First-principles data

According to SOGGA11, ZnIn2SnP4 (space group I-42m) has a unit cell volume (Z = 2) of 393.0 Å³.

At the r²SCAN-L level, orthorhombic LiSi2P3 (space group Imm2) shows a cell volume V (12 atoms) of 225.5 Å³ and a volume per atom of 18.79 Å³.

At the HSE06 level, hexagonal CrWPt6 (space group P-6m2) shows a conventional cell volume (Z = 1) of 120.3 Å³ and a volume per atom of 15.04 Å³.

At the PBEsol level, orthorhombic La3Ni2N3SbP (space group Cmcm) shows a volume of the unit cell of 665.3 Å³ and a number of formula units Z of 4.

According to r²SCAN+U, orthorhombic BaSm2CoO5 (space group Immm) has a unit cell volume of 261.5 Å³ and a number of formula units Z of 2.

According to PBE, trigonal NaLiSO (space group P3m1) has a volume of the unit cell of 136.9 Å³, a number of formula units Z of 2 and a volume per atom of 17.11 Å³.

At the PBEsol level, triclinic Zr4Os (space group P-1) shows a unit cell volume (5 atoms) of 100.2 Å³ and a volume per atom of 20.04 Å³.

At the rev-vdW-DF2 level, Ge6AsNO8F6 (space group R3) shows a volume of the conventional unit cell (hexagonal axes) of 1053 Å³ and a number of atoms in the cell of 66.